DFT results

formula; space group; functional; result
half-Heusler NbIrGe; #216; DFT-PBEsol; unit cell volume (Z = 4) 211.2 Å³
Cu2GaAlS4; #82; vdW-DF2; "unit cell volume 332.0 Å³; number of atoms in the cell 16; volume per atom 20.75 Å³"
HfSiC2; P3m1; DFT-PBEsol; unit cell volume (4 atoms) 51.89 Å³
WMo6; #139; DFT-r2SCAN; "unit-cell volume 220.4 Å³; number of formula units Z 2"
Y2NiGa; P4/mmm; DFT-r2SCAN; unit-cell volume (4 atoms) 83.93 Å³
PtCuAl2; P-3m1; EAM (force field); "unit cell volume (Z = 1) 66.78 Å³; volume per atom 16.70 Å³"
SrMgIn3; F222; DFT-HSE06; cell volume V (20 atoms) 562.5 Å³
ZrTi2Ru; #99; r2SCAN+SOC; "conventional cell volume (4 atoms) 69.05 Å³; volume per atom 17.26 Å³"
MgHgSb2; P21/c; DFT-r2SCAN; "unit-cell volume 463.8 Å³; number of atoms in the cell 16; volume per atom 28.99 Å³"
Li3Cu; #221; DFT-PBE; "unit cell volume 61.63 Å³; number of atoms in the cell 4"
Li2N2SO5; #5; DFT (LDA); "cell volume 213.2 Å³; number of formula units Z 2"
Cd4ZnTe5; #160; DFT-PBEsol; "cell volume V (hexagonal axes) 988.2 Å³; number of formula units Z 3; volume per atom 32.94 Å³"
Na5RuO4; C2/m; DFT-PBEsol; cell volume V (20 atoms) 286.8 Å³
MgSc2Zn; P4mm; DFT-r2SCAN; "unit cell volume 84.25 Å³; number of atoms in the cell 4"
La2C2P4ClF; #6; DFT-PBEsol; "unit cell volume 207.9 Å³; number of atoms in the cell 10"
Mg2Ga2S2Se3; #164; r2SCAN+rVV10; "volume of the unit cell 198.0 Å³; number of atoms in the cell 9; volume per atom 22.00 Å³"
LaMg3InAs4; R3m; r2SCAN+rVV10; "volume of the unit cell (hexagonal axes) 1399 Å³; number of formula units Z 6"
Be5Fe; F-43m; PET-OMat-S (machine-learned potential); "cell volume V 198.2 Å³; number of formula units Z 4"
Mg2ZrV2O6; #62; r2SCAN+U; unit cell volume (Z = 4) 476.1 Å³
CuGaTi2S6; #146; MACE-MPA-0 (machine-learned potential); unit cell volume (hexagonal axes, Z = 3) 545.7 Å³
Sc2InTe; #160; DFT-r2SCAN; volume of the unit cell (hexagonal axes, 12 atoms) 307.3 Å³
SrGe2Sb2; #12; N12; "volume of the unit cell (10 atoms) 273.6 Å³; volume per atom 27.36 Å³"
ErCoGe; #62; DFT-PBE; volume of the conventional unit cell (12 atoms) 205.6 Å³
AlB2-type TiB2; -; DFT-r2SCAN; "volume of the unit cell 25.60 Å³; number of atoms in the cell 3"